Simulation summary

When Pb3Bi(PO4)3 (Cc) is calculated with LAK, the formation energy is -2.15 eV atom⁻¹.
We ran HSE on Sn3AsO4F3 (R3, no. 146) (remark: doubtful: it includes the strain energy of another functional's geometry) and found that its formation energy is -1.70 eV atom⁻¹.
We ran r²SCAN on Pd4Ba2GeSb3 (P-4m2, no. 115) and found that its formation energy is -0.82 eV atom⁻¹.
When pyrite iron disulfide (Pa-3, no. 205) is calculated with r²SCAN, the formation energy is -0.51 eV atom⁻¹. Experiment gives it a formation enthalpy of -178.2 kJ/mol, or -0.6156 eV/atom.